First-principles data

We ran DFT-r2SCAN on AgCu(SO4)2 in R-3 and found that its ΔE_hull is 41 meV per atom, its cohesive energy (E_coh) is 4.02 eV/atom and its crystal density is 4.40 g/cc.

When Ta2W2O11 in C2 is calculated with DFT-r2SCAN, the ΔE_hull is 111 meV per atom, the cohesive energy (E_coh) is 6.78 eV/atom, the crystal density is 5.25 g/cc and the heat of formation with spin-orbit effects included is -2.560 eV/atom.

We ran r2SCAN+rVV10 on BaYCl5 in C2/c and found that its ΔE_hull is 97 meV per atom, its cohesive energy (E_coh) is 4.64 eV/atom and its crystal density is 3.22 g/cc.

When TlBiMgBr6 in P-31c is calculated with r2SCAN+rVV10, the ΔE_hull is 34 meV per atom, the cohesive energy (E_coh) is 2.86 eV/atom, the crystal density is 4.93 g/cc and the heat of formation with spin-orbit effects included is -1.065 eV/atom.

We ran DFT-r2SCAN on Gd2Ti2O7 in C2/m and found that its ΔE_hull is 44 meV per atom, its cohesive energy (E_coh) is 6.94 eV/atom and its crystal density is 5.19 g/cc. Measurements on Gd2Ti2O7 (Fd-3m) find a density of 6660 kg/m³.

We ran DFT-r2SCAN on Pr2NCl3 in Ibam (remark: 4f levels left out) and found that its ΔE_hull is 0.0 meV per atom and its crystal density is 4.59 g/cc.

When K2B2Se7 in C2/c is calculated with r2SCAN+rVV10, the ΔE_hull is 0.0 meV per atom, the cohesive energy (E_coh) is 3.64 eV/atom and the crystal density is 3.82 g/cc.

We ran r2SCAN+rVV10 on RbBiBr4 in C2/c and found that its ΔE_hull is 40 meV per atom, its cohesive energy (E_coh) is 2.76 eV/atom, its crystal density is 4.32 g/cc and its heat of formation with spin-orbit effects included is -1.145 eV/atom.

We ran DFT-r2SCAN on LaTbS3 in Pnma (remark: 4f levels left out) and found that its ΔE_hull is 1 meV per atom and its crystal density is 5.55 g/cc.

When KTi2V3O12 in R-3c is calculated with DFT-r2SCAN, the ΔE_hull is 0.0 meV per atom, the cohesive energy (E_coh) is 6.05 eV/atom and the crystal density is 2.91 g/cc.

We ran r2SCAN+rVV10 on Tl2SrTiS4 in Pmn21 and found that its ΔE_hull is 87 meV per atom, its cohesive energy (E_coh) is 4.28 eV/atom, its crystal density is 4.78 g/cc and its heat of formation with spin-orbit effects included is -1.257 eV/atom.

When BaMnIn2I6 in R3 is calculated with r2SCAN+U+rVV10, the ΔE_hull is 105 meV per atom, the crystal density is 4.55 g/cc and the heat of formation with spin-orbit effects included is -0.969 eV/atom.

When GeO2 in C2 is calculated with DFT-r2SCAN, the ΔE_hull is 82 meV per atom, the cohesive energy (E_coh) is 4.92 eV/atom and the crystal density is 3.58 g/cc. Experimentally, GeO2 (rutile, P42/mnm) has a cohesive energy of 340.9 kcal/mol. Experimentally, GeO2 (α) has a density of 6.239 g/cm³.

We ran DFT-r2SCAN on Ra2EuBiO6 in R-3 (remark: One compound that might be among its lowest competing phases, Ra3Eu4O9 (structure by analogy, space group R3, with 16 atoms in its primitive cell), went uncalculated, so the energy above the hull may be too low) and found that its ΔE_hull is 0.0 meV per atom.

We ran r2SCAN+U on Ca3Fe3(AsO4)4 in P2_1/c and found that its ΔE_hull is 27 meV per atom and its crystal density is 3.94 g/cc.

When CaFeSn2O6 in P42/nmc is calculated with r2SCAN+U, the ΔE_hull is 6 meV per atom, the crystal density is 6.03 g/cc and the heat of formation with spin-orbit effects included is -2.162 eV/atom.

We ran DFT-r2SCAN on Na2CaRuO4 in Imma and found that its ΔE_hull is 25 meV per atom, its cohesive energy (E_coh) is 4.67 eV/atom and its crystal density is 4.36 g/cc.

We ran DFT-r2SCAN on Ba2InGe in P2_1/m and found that its ΔE_hull is 22 meV per atom, its cohesive energy (E_coh) is 3.23 eV/atom and its crystal density is 5.12 g/cc.

When Sr2PuVO6 in P2_1/c is calculated with r2SCAN+U, the ΔE_hull is 72 meV per atom and the crystal density is 6.91 g/cc.

We ran r2SCAN+rVV10 on Tl3Mg2Br7 in Cmmm and found that its ΔE_hull is 60 meV per atom, its cohesive energy (E_coh) is 3.04 eV/atom, its crystal density is 5.71 g/cc and its heat of formation with spin-orbit effects included is -1.236 eV/atom.

When CsHgGa2Br8 in R-3 is calculated with r2SCAN+rVV10, the ΔE_hull is 73 meV per atom, the cohesive energy (E_coh) is 2.65 eV/atom, the crystal density is 4.62 g/cc and the heat of formation with spin-orbit effects included is -1.026 eV/atom.

We ran r2SCAN+rVV10 on Sr2YPaAs4 in P2/m and found that its ΔE_hull is 8 meV per atom, its cohesive energy (E_coh) is 4.94 eV/atom, its crystal density is 6.00 g/cc and its heat of formation with spin-orbit effects included is -1.531 eV/atom.

When ThS2Br2 in C2/m is calculated with r2SCAN+rVV10, the ΔE_hull is 39 meV per atom, the cohesive energy (E_coh) is 4.76 eV/atom, the crystal density is 4.85 g/cc and the heat of formation with spin-orbit effects included is -1.660 eV/atom.

We ran r2SCAN+rVV10 on C13H13Cl2CuN3OS in P-1 and found that its ΔE_hull is 222 meV per atom, its cohesive energy (E_coh) is 4.82 eV/atom and its crystal density is 1.85 g/cc.

When C16H12I2 in R-3m is calculated with r2SCAN+rVV10, the ΔE_hull is 524 meV per atom, the cohesive energy (E_coh) is 4.75 eV/atom, the crystal density is 2.28 g/cc and the heat of formation with spin-orbit effects included is 0.396 eV/atom.

When Rb3U3Ge2O13 in P-62c is calculated with r2SCAN+U, the ΔE_hull is 0.0 meV per atom and the crystal density is 6.19 g/cc.

We ran r2SCAN+rVV10 on C24H22FeN4O2 in P-1 and found that its ΔE_hull is 198 meV per atom, its cohesive energy (E_coh) is 5.10 eV/atom and its crystal density is 1.60 g/cc.

When KVCl4 in I4_1/amd is calculated with r2SCAN+U+rVV10, the ΔE_hull is 95 meV per atom and the crystal density is 2.03 g/cc.

We ran DFT-r2SCAN on Cs4Zn3F10 in Cmce and found that its ΔE_hull is 0.0 meV per atom, its cohesive energy (E_coh) is 3.76 eV/atom and its crystal density is 4.91 g/cc.

We ran DFT-r2SCAN on La6CoPt2 in P2_1/c and found that its ΔE_hull is 46 meV per atom, its cohesive energy (E_coh) is 5.00 eV/atom, its crystal density is 7.78 g/cc and its heat of formation with spin-orbit effects included is -0.584 eV/atom.

We ran DFT-r2SCAN on Na2Sn2Ge2O7 in P-3 and found that its ΔE_hull is 0.0 meV per atom, its cohesive energy (E_coh) is 4.57 eV/atom, its crystal density is 4.62 g/cc and its heat of formation with spin-orbit effects included is -1.769 eV/atom.

We ran r2SCAN+rVV10 on Sr4SiP4 in P-43n and found that its ΔE_hull is 0.0 meV per atom, its cohesive energy (E_coh) is 4.21 eV/atom and its crystal density is 3.50 g/cc.